ordered Ba₀.₅Sr₀.₅CuSeF in P4mm, #99, positive charge carriers (holes) / HSE06 with spin–orbit coupling / 600 K Seebeck coefficient when doped to 1e+18 carriers per cubic centimeter: 641 μV/K / 600 K Seebeck coefficient when doped to 1e+19 carriers per cubic centimeter: 444 μV/K / 600 K Seebeck coefficient when doped to 1e+20 carriers per cubic centimeter: 254 μV/K / 600 K Seebeck coefficient when doped to 1e+21 carriers per cubic centimeter: 100 μV/K